Computed values

| crystal | symmetry | functional | remark | result |
|---|---|---|---|---|
| Fe2Al3 intermetallic | I4/mmm, tetragonal | r2SCAN | - | unit cell volume 124.2 Å³; number of formula units Z 2 |
| NaTmS2 (sodium thulium sulfide) | R-3m, rhombohedral | r2SCAN | - | unit cell volume (hexagonal axes) 261.8 Å³; number of formula units Z 3 |
| Pt4Zn3Al intermetallic | I4/mmm, tetragonal | LDA | - | unit cell volume (Z = 2) 220.2 Å³ |
| MoPt3 intermetallic | C2/m, monoclinic | r2SCAN | - | unit cell volume 364.3 Å³; number of formula units Z 6; volume per atom 15.18 Å³ |
| tetragonal copper nitroprusside (FeCuC5N6O) | - | HSE06 | - | unit cell volume 556.4 Å³; number of formula units Z 2; volume per atom 19.87 Å³ |
| Li3Sr3La5O12 (lithium strontium lanthanum oxide) | Pm, monoclinic | r2SCAN | - | unit cell volume 332.6 Å³; number of formula units Z 1 |
| Nb5Co intermetallic | P2/m, monoclinic | SevenNet-l3i5 (machine-learned potential) | - | unit cell volume (6 atoms) 103.7 Å³ |
| CaPd3Si2 (calcium palladium silicide) | Imma, orthorhombic | r2SCAN | - | unit cell volume (Z = 4) 401.8 Å³ |
| PrInN2 (praseodymium indium nitride) | Pna2_1, orthorhombic | r2SCAN | - | unit cell volume (Z = 4) 290.7 Å³; volume per atom 18.17 Å³ |
| KBaNbTcO6 | F-43m, cubic | r2SCAN | - | unit cell volume (Z = 4) 517.6 Å³ |
| YSi3 | Pm-3m | PBEsol | - | unit cell volume 68.47 Å³; number of atoms in the cell 4 |
| Co2Ni2Cu intermetallic | R-3m, rhombohedral | EAM (force field) | - | unit cell volume (hexagonal axes) 167.4 Å³; number of atoms in the cell 15 |
| RbPbIrH6 | F-43m | vdW-DF-cx | - | unit cell volume 481.6 Å³; number of atoms in the cell 36 |
| MgLaPdSi2 (magnesium lanthanum palladium silicide) | I-4m2, tetragonal | r2SCAN | - | unit cell volume (10 atoms) 193.4 Å³ |
| LaPdAl intermetallic | P-6m2, hexagonal | PET-OMAD-S (machine-learned potential) | doubtful: it relaxed to a cell whose proportions differ from the given one's by over 8% | unit cell volume (3 atoms) 66.27 Å³; volume per atom 22.09 Å³ |
| β-germanium(IV) nitride | - | PET-OMat-S (machine-learned potential) | - | unit cell volume 177.8 Å³; number of atoms in the cell 14 |